First-principles data

compound & symmetry & case & functional & heat of solution of Cu [eV] & heat of solution of Cu at saturation [eV] & change of volume by one atom of Cu [Å³] & excess of the heat at saturation over that from the element [eV] \\
\hline
WMo$_{2}$C$_{3}$ & P-6m2 & isolated Cu solute atom & r²SCAN & 3.96 & 3.96 & -1.1 & 0.00 \\
Ti$_{3}$WC$_{4}$ & R-3m & isolated Cu solute atom & r²SCAN & 3.36 & 3.36 & 8.9 & 0.00 \\